compound  symmetry  system  experiment  theory  calculated band gap [eV]
BaHfAu2Ga2  P-6m2  -  -  HSE06  0.00
CuCr5Se8  F-43m  +2.4% biaxial strain parallel to (001), zero out-of-plane strain  -  PBEsol+DMFT  0.00
body-centered tetragonal indium  -  [001] axis strained uniaxially by +2%  unstrained In (I4/mmm): band gap = 0 eV (a metal, no gap)  AM05  0.00
KCdAuS2  P2/c  -  -  HSE06  2.98